| Crystal | Space group | Theory | Result |
|---|---|---|---|
| F₂H₄K₃Rb₃ | C2, monoclinic | r2SCAN+D4+SOC | unit cell volume 548.0 Å³; number of formula units Z 2; volume per atom 22.83 Å³ |
| NbSe2H | R3m | PET-MAD-S 1.6+D3(BJ) (machine-learned potential) | unit cell volume (hexagonal axes, 12 atoms) 199.4 Å³ |
| C32H26CoF6N4O6 | P-1 | r2SCAN+rVV10 | unit cell volume (75 atoms) 723.0 Å³ |
| zircon-type O₄PSc | - | B3LYP | unit cell volume 256.8 Å³; number of formula units Z 4 |
| antifluorite Na₂Se | - | rev-vdW-DF2 | unit cell volume 314.9 Å³; number of atoms in the cell 12 |
| AlC₃Ta₄ MAX phase | - | r2SCAN+D3 | unit cell volume 202.2 Å³; number of atoms in the cell 16 |
| CaGaRh₂Si | P4/nmm, tetragonal | r2SCAN meta-GGA | unit cell volume 171.1 Å³; number of atoms in the cell 10 |
| BaRhCu2 | R-3m | HSE03+SOC | unit cell volume (hexagonal axes, 12 atoms) 262.6 Å³ |
| O₄TiW | P6̄m2, hexagonal | PBE+D3(BJ) | unit cell volume 68.41 Å³; number of atoms in the cell 6 |
| Li₂NbO₆Ta | R3, rhombohedral | DFT (PBE) | unit cell volume (hexagonal axes) 345.0 Å³; number of formula units Z 3; volume per atom 11.50 Å³ |
| AgLi₃O₄ | Pmmm, orthorhombic | SevenNet-l3i5 (machine-learned potential) | unit cell volume (Z = 1) 101.2 Å³; volume per atom 12.65 Å³ |
| vacancy-ordered double perovskite Rb2TiCl6 | Fm-3m | PET-OMat-S+D3(BJ) (machine-learned potential) | unit cell volume (Z = 4) 984.2 Å³; volume per atom 27.34 Å³ |
| ErYbVO4 | P-421m | r2SCAN+U | unit cell volume (Z = 4) 345.0 Å³ |
| LiOSY | P4/nmm, tetragonal | AM05 | unit cell volume (8 atoms) 123.0 Å³; volume per atom 15.38 Å³ |
| Heusler Ni₂SnV | - | DFT-LDA | unit cell volume (16 atoms) 206.1 Å³ |
| F₇HfY | P2₁, monoclinic | r2SCAN meta-GGA | unit cell volume (Z = 2) 276.1 Å³; volume per atom 15.34 Å³ |
| NiRhSb₂Te₂ | Pm, monoclinic | r2SCAN meta-GGA | unit cell volume 136.1 Å³; number of formula units Z 1 |
| ThIrSi3 | I4mm | r2SCAN meta-GGA | unit cell volume (10 atoms) 177.1 Å³ |
| I₆Pb₅S₂ | C2/m, monoclinic | r2SCAN+rVV10 | unit cell volume (26 atoms) 929.4 Å³; volume per atom 35.75 Å³ |
| NbSSe | P6₃mc, hexagonal | PBE+D3(BJ) | unit cell volume (Z = 2) 120.2 Å³ |
| LiRu₂Si | Fm3̄m, cubic | mBEEF | unit cell volume (16 atoms) 187.1 Å³ |
| AuSr₂ | Fm3̄m, cubic | HSE06 hybrid DFT | unit cell volume 462.3 Å³; number of formula units Z 4; volume per atom 38.53 Å³ |
| B6C | R-3m | HISS | unit cell volume (hexagonal axes) 320.0 Å³; number of atoms in the cell 42; volume per atom 7.620 Å³ |
| TaNi2 | I4/mmm | r2SCAN meta-GGA | unit cell volume (Z = 2) 77.40 Å³ |